Task: estimate the r²SCAN result for Rh2 Zr3 in P4/mmm.
Answer: maximum ρλ over the transport axes 23.7 ×10⁻¹⁶ Ω m²

Task: estimate the HSE06 result for Al4 As3 Cu1 Te2 in I-4m2.
Answer: theoretical smallest valence-to-conduction band separation at the same k-point 1.46 eV and theoretical band gap including spin-orbit coupling 1.31 eV

Q: What does r2SCAN with HSE06 band edges give for an oxygen interstitial (Oᵢ) in Bi1 O3 Y1 in Pnma (at the chemical potential limit most favorable to the defect) (remark: further charges may be stable)?
A: The defect formation energy at the valence band maximum (q = 0) is 2.00 eV and the defect formation energy at the valence band maximum (q = -2) is 3.71 eV.

Q: What does r2SCAN shifted to the HSE06 gap give for BaAg(SeO3)2 in C2/c?
A: The theoretical absorption edge offset above E_g is 0.06 eV, the direct absorption onset at α = 10 μm⁻¹ is 1.61 eV, the direct absorption coefficient at 589 nm is 6.5 per μm and the ideal solar cell efficiency η (thickness L = 0.5 μm, direct absorption) is 30.4 %.

Q: What does the study of a defect (r2SCAN, against HSE06's band edges, with one trapped carrier's self-interaction removed) give for interstitial F in ZrSiO4 in I41/amd?
A: The ΔH_f of the defect at E_F = E_VBM + E_g/2 in its most favorable growth limit is 2.70 eV and the interstitial incorporation energy of fluorine from its elemental phase, with the Fermi level at the centre of the band gap is -0.04 eV.

Task: estimate the r2SCAN with HSE06 band edges result for a magnesium interstitial (Mgᵢ) in Mg2 N3 Ta1 in C2/m (at the chemical potential limit most favorable to the defect) (remark: further charges may be stable).
Answer: defect formation energy at the valence band maximum (q = +2) 0.85 eV, defect formation energy at the valence band maximum (q = +1) 2.97 eV and defect formation energy at the valence band maximum (q = 0) 5.10 eV

Task: estimate the r²SCAN result for CePdHg in P-62m.
Answer: Drude plasma energy ħΩ_p 2.84 eV, RMS Fermi velocity 2.84 ×10⁵ m/s, electrical resistivity times electron MFP 18.8 ×10⁻¹⁶ Ω m², lowest plasma frequency ω_p 2.56 eV, maximum plasma energy ħω_p 3.32 eV and resistivity × MFP along the best axis 14.2 ×10⁻¹⁶ Ω m²

Task: estimate the r²SCAN result for Co6 Cr1 Si2 Ti3 in P3m1.
Answer: largest atomic magnetic moment 2.99 μ_B, magnetization 0.52 T, absolute spin polarisation at the Fermi level 4 % and magnetic energy difference ΔE = E_other − E_FM (lowest-energy other order) 19 meV per magnetic atom

Q: What does r²SCAN give for N2 O5 Zr4 in P1?
A: The E_hull is 16 meV atom⁻¹, the cohesive energy E_c is 7.35 eV/atom and the mass per unit volume is 5.97 g/cm³.

Task: estimate the r2SCAN+rVV10 result for Co1 K2 S2 in Ibam.
Answer: V/N 25 A^3/atom

Task: estimate the r²SCAN result for cesium aluminum tungstate in P-3m1.
Answer: theoretical min. direct gap (incl. SOC) 5.17 eV

Task: estimate the HSE06 result for Ac1 Au2 Ge2 Sc1 in P-3m1.
Answer: theoretical band gap E_g 0.0 eV

Q: What does r2SCAN with HSE06 band edges give for a nitrogen interstitial (Nᵢ) in Li8 N2 Te1 in I4₁md (at the chemical potential limit most favorable to the defect)?
A: The defect formation energy at the valence band maximum (q = +2) is 0.28 eV, the defect formation energy at the valence band maximum (q = 0) is 2.03 eV, the defect formation energy at the valence band maximum (q = -1) is 4.32 eV and the defect formation energy at the valence band maximum (q = -2) is 7.21 eV.

Q: What does r²SCAN give for the (01-15) facet of Gd2 O2 Se2 V1 in R-3m?
A: The surface energy per unit area is 0.7 J/m².

Q: What does r²SCAN give for alpha-calcium?
A: The high-frequency edge of the phonon DOS is 170 1/cm, the average phonon frequency is 114 1/cm, the T_D derived from the average phonon frequency is 219 K, the max. phononic bandgap width is 0 1/cm, the phonon zero-point energy E_ZP is 21.3 meV atom⁻¹ and the mass-specific isochoric heat capacity at 298 K is 0.606 J/g·K.
Experiment gives Ca (Fm-3m) a Debye temperature of 220 K (calorimetric, from specific heat between 1/3 and 2/3 of theta).

Task: estimate the r²SCAN result for Ga1 Pt6 Sc1 in P4/mmm.
Answer: elastic constant C11 309 GPa, elastic constant C12 185 GPa, elastic constant C13 189 GPa, elastic constant C33 314 GPa, elastic constant C44 100 GPa and elastic constant C66 99.5 GPa

Task: estimate the r²SCAN result for Cr2 Mn1 Te6 V1 in P-31c.
Answer: largest atomic magnetic moment 4.13 μ_B, magnetization 0.54 T, absolute spin polarisation at the Fermi level 88 % and magnetic energy difference ΔE = E_other − E_FM (lowest-energy other order) 56 meV per magnetic atom

Q: What does r2SCAN+rVV10 give for Co2MnTe3 in P21/m?
A: The Bader volume averaged over Co sites is 13.0 Å3, the Bader volume averaged over Mn sites is 12.3 Å3 and the Bader volume averaged over Te sites is 32.8 Å3.

Task: estimate the r2SCAN+rVV10 result for Ba2 Se4 Si1 in P2₁/m.
Answer: hole effective mass along [010] 0.24 m_e, effective hole mass along a direction tilted 9° from the c axis 6.1 m_e and effective hole mass along a direction tilted 9° from the normal to the b–c plane 7.0 m_e

Task: estimate the r²SCAN result for the (101) surface of Fe4Pt in I4/m.
Answer: WF 4.0 eV

Task: estimate the r2SCAN+rVV10 result for Se1 Te1 in P1.
Answer: average electron effective mass 0.15 m_e

Q: What does r²SCAN give for Ac1 Fe1 H1 P1 in P4/nmm?
A: The electronic density of states N(E_F) with SO coupling is 0.10 per eV per atom.

Q: What does r2SCAN+rVV10 give for Be1 Hg1 Te2 in Pna2₁?
A: The m_e* along b is 0.18 m_e, the electron mass parallel to the a-axis is 0.39 m_e and the electron effective mass along [001] is 0.81 m_e.

Task: estimate the HSE06 + SOC result for free carriers (electrons) in ordered Sn₀.₈Ge₀.₂Se in I4.
Answer: highest power factor normalised by the relaxation time at 600 K with a Seebeck coefficient of magnitude no less than 100 microvolts per K 32 ×10¹⁰ W/(m K² s)